Q: What does r²SCAN+U give for Sr3CaMn2FeO10 (space group I4mm, No. 107)?
A: The μ_0M_s is 0.59 T and the spin polarization at the Fermi level is 99 %.

Task: estimate the DFT-r2SCAN result for MgCo5Zn7 (space group Imm2, No. 44).
Answer: μ_0M_s 0.48 T and spin polarization at the Fermi level 26 %